Crystal  Symmetry  System  Theory  Remark  Result  observed
Mg2GaPN4  Pmn21  -  r²SCAN  -  vibrational entropy (50 K) 2.4 J/(mol K); vibrational entropy (100 K) 16.0 J/(mol K); vibrational entropy (200 K) 58.4 J/(mol K); vibrational entropy (298 K) 101.6 J/(mol K); vibrational entropy (600 K) 209.6 J/(mol K); vibrational entropy (1000 K) 303.2 J/(mol K)  -
MoP$_2$Tc  P$\bar{6}$m2, hexagonal  -  r²SCAN, harmonic  -  ratio of the lowest phonon gap's upper edge to its lower (1 if there is no gap) by r2SCAN 1.11; zero-point energy by r2SCAN 52.6 meV per atom; vibrational entropy at 298 K by r2SCAN 85.2 J/(mol K)  -
amorphous Zn63In26Sn11 oxide  -  -  r²SCAN+rVV10  a learned potential made the glass  vibrational entropy at 300 K 2.77 k_B per atom; zero-point energy 59.0 meV/atom  -
Ag$_2$PtSc  I4/mmm, tetragonal  -  r²SCAN  -  energy above hull 85 meV/atom; cohesive energy 4.44 eV/atom; states at Fermi level 0.40 per eV per atom; unenhanced Sommerfeld coefficient 3.72 mJ/(mol K²); density 11.07 g/cm³; formation energy with spin-orbit coupling -0.559 eV/atom  -
Hf2Ni9Sb  P4/mmm  -  r²SCAN  -  energy above hull 26 meV/atom; cohesive energy 5.11 eV/atom; states at Fermi level 0.33 per eV per atom; unenhanced Sommerfeld coefficient 9.4 mJ/(mol K²); density 11.07 g/cm³; formation energy with spin-orbit coupling -0.354 eV/atom  -
IrMoNi  Imm2, orthorhombic  -  r²SCAN  -  energy above hull 37 meV/atom; cohesive energy 6.00 eV/atom; states at Fermi level 0.70 per eV per atom; unenhanced Sommerfeld coefficient 4.95 mJ/(mol K²); density 14.3 g/cm³; formation energy with spin-orbit coupling -0.193 eV/atom  -
BaO$_2$Tl$_2$  R$\bar{3}$m, rhombohedral  -  r²SCAN+rVV10, harmonic, at constant volume  -  harmonic heat capacity at 298 K by r2SCAN 118.0 J/(mol K)  -
Ca4HoO(BO3)3  Cm  -  r²SCAN  -  isochoric heat capacity (50 K) 47 J/(mol K); isochoric heat capacity (100 K) 133 J/(mol K); isochoric heat capacity (200 K) 247 J/(mol K); isochoric heat capacity (298 K) 308 J/(mol K); isochoric heat capacity (600 K) 391 J/(mol K); isochoric heat capacity (1000 K) 425 J/(mol K)  -
Al$_5$Mo$_3$  Cmmm, orthorhombic  -  GGA-PBEsol  -  lowest optical phonon at the zone centre (negative if imaginary) 111.9 cm⁻¹; mean linear thermal expansion coefficient at 300 K 9.240 10⁻⁶/K; mean Grüneisen parameter at 300 K 1.828; heat capacity at constant pressure at 300 K 183.12 J/(mol K); entropy at 298.15 K 202.48 J/(mol K)  -
Co$_8$IrNi  P3m1, trigonal  -  PBEsol+DMFT  -  electronic heat capacity coefficient γ 150.4 mJ/(mol K²)  -
La12AlGe5  Immm  -  r²SCAN  -  energy above hull 84 meV/atom; cohesive energy 4.51 eV/atom; states at Fermi level 0.73 per eV per atom; unenhanced Sommerfeld coefficient 31.0 mJ/(mol K²); density 6.15 g/cm³  -
SnTi$_3$  Pm$\bar{3}$m, cubic  -  PBEsol+DMFT  -  electronic heat capacity coefficient γ 18.464 mJ/(mol K²)  -
CaRh$_2$SrZn  Imm2, orthorhombic  -  r²SCAN  -  energy above hull 30 meV/atom; cohesive energy 3.67 eV/atom; states at Fermi level 0.39 per eV per atom; unenhanced Sommerfeld coefficient 4.65 mJ/(mol K²); density 6.24 g/cm³  -
BaMgPd$_2$  Pmmn, orthorhombic  -  r²SCAN  -  energy above hull 72 meV/atom; cohesive energy 3.57 eV/atom; states at Fermi level 0.39 per eV per atom; unenhanced Sommerfeld coefficient 3.72 mJ/(mol K²); density 6.16 g/cm³  -
Ag$_3$In with 2/15 substitution of Ag atoms by Cu and 2/5 substitution of In atoms by Sn  -  -  r²SCAN  -  volume change on forming from the elements -5.73 %; heat of formation 0.00403 eV/atom; energy above competing phases 0.041 eV/atom  -
Al$_3$Hf$_2$Nb$_2$  P6/mmm, hexagonal  -  PBEsol+DMFT  -  electronic heat capacity coefficient γ 15.820 mJ/(mol K²)  -
AuV2S4  Imm2  -  r²SCAN  -  vibrational entropy (50 K) 18.9 J/(mol K); vibrational entropy (100 K) 51.8 J/(mol K); vibrational entropy (200 K) 121.1 J/(mol K); vibrational entropy (298 K) 176.4 J/(mol K); vibrational entropy (600 K) 288.4 J/(mol K); vibrational entropy (1000 K) 375.9 J/(mol K)  -
Ni$_7$Pt  P4/mmm, tetragonal  -  PBEsol+DMFT  -  electronic heat capacity coefficient γ 128.56 mJ/(mol K²)  -
Zr3Zn2Ga  Cmmm  -  r²SCAN  -  energy above hull 58 meV/atom; cohesive energy 4.21 eV/atom; states at Fermi level 0.61 per eV per atom; unenhanced Sommerfeld coefficient 8.70 mJ/(mol K²); density 7.12 g/cm³  -
HO$_3$PTl  P2$_1$/c, monoclinic  -  r²SCAN  -  vibrational entropy (50 K) 31.8 J/(mol K); vibrational entropy (100 K) 64.2 J/(mol K); vibrational entropy (200 K) 110.4 J/(mol K); vibrational entropy (298 K) 145.2 J/(mol K); vibrational entropy (600 K) 220.8 J/(mol K); vibrational entropy (1000 K) 286.8 J/(mol K)  -
rock-salt TaC  Fm-3m  -  r²SCAN, harmonic, at constant volume  -  harmonic heat capacity at 298 K by r2SCAN 36.8 J/(mol K)  heat capacity 36.85 J/(mol K) (B1, 300 K, stoichiometric)
melt-quenched amorphous Ge$_6$As$_{39}$Te$_{55}$  -  -  r²SCAN+rVV10  a learned potential made the glass  vibrational entropy at 300 K 5.53 k_B per atom; zero-point energy 21.5 meV/atom  -
Al$_3$Ca$_3$IrSi$_2$  P$\bar{6}$2m, hexagonal  -  r²SCAN  -  energy above hull 90 meV/atom; cohesive energy 4.33 eV/atom; states at Fermi level 0.70 per eV per atom; unenhanced Sommerfeld coefficient 14.76 mJ/(mol K²); density 4.19 g/cm³; formation energy with spin-orbit coupling -0.611 eV/atom  -
Sb$_2$ScY  R$\bar{3}$m, rhombohedral  -  r²SCAN+rVV10  -  energy above hull 9 meV/atom; cohesive energy 4.80 eV/atom; states at Fermi level 0.13 per eV per atom; unenhanced Sommerfeld coefficient 1.24 mJ/(mol K²); density 5.74 g/cm³; formation energy with spin-orbit coupling -1.260 eV/atom  -
Cu$_3$Sn with 6/30 substitution of Cu atoms by Au and 2/10 substitution of Sn atoms by In  -  -  r²SCAN  -  volume change on forming from the elements -7.96 %; heat of formation -0.0218 eV/atom; energy above competing phases 0.059 eV/atom  -
NiZn$_{11}$Zr  C2/m, monoclinic  -  r²SCAN  -  energy above hull 18 meV/atom; cohesive energy 2.24 eV/atom; states at Fermi level 0.29 per eV per atom; unenhanced Sommerfeld coefficient 8.8 mJ/(mol K²); density 7.83 g/cm³  -
SrCa2YS4  P2/m  -  r²SCAN  -  energy above hull 40 meV/atom; cohesive energy 5.11 eV/atom; states at Fermi level 0.23 per eV per atom; unenhanced Sommerfeld coefficient 4.40 mJ/(mol K²); density 3.41 g/cm³  -
BaLaO$_5$Sb  Pnma, orthorhombic  -  PET-MAD, harmonic, on a structure that the potential relaxed and DFT didn't  -  ratio of the lowest phonon gap's upper edge to its lower (1 if there is no gap) by a learned potential 1; zero-point energy by a learned potential 55.9 meV per atom; vibrational entropy at 298 K by a learned potential 188.0 J/(mol K)  -
Hf$_3$MoZn$_2$  Cmmm, orthorhombic  -  r²SCAN  -  energy above hull 5 meV/atom; cohesive energy 4.83 eV/atom; states at Fermi level 0.76 per eV per atom; unenhanced Sommerfeld coefficient 10.74 mJ/(mol K²); density 11.69 g/cm³; formation energy with spin-orbit coupling -0.223 eV/atom  -
2H AlCu$_3$ martensite  -  -  r²SCAN  -  isochoric heat capacity (50 K) 20.4 J/(mol K); isochoric heat capacity (100 K) 56.4 J/(mol K); isochoric heat capacity (200 K) 84.4 J/(mol K); isochoric heat capacity (298 K) 92.4 J/(mol K); isochoric heat capacity (600 K) 98.0 J/(mol K); isochoric heat capacity (1000 K) 99.2 J/(mol K)  AlCu3 (phase not stated): heat capacity 97.24 J/(mol K) (290 to 373 K, mean over 17-100 C)
Ni$_2$SbSn(001) surface  Pmmn, orthorhombic  13.5 Å thin film  PBEsol+DMFT  -  electronic heat capacity coefficient γ 6.712 mJ/(mol K²)  -
HfLi$_2$O$_3$  Cmmm, orthorhombic  -  r²SCAN, harmonic  -  ratio of the lowest phonon gap's upper edge to its lower (1 if there is no gap) by r2SCAN 1; zero-point energy by r2SCAN 68.4 meV per atom; vibrational entropy at 298 K by r2SCAN 105.0 J/(mol K)  HfLi2O3 (monoclinic, C2/c): standard entropy 96.2 J/(mol K) (298 K)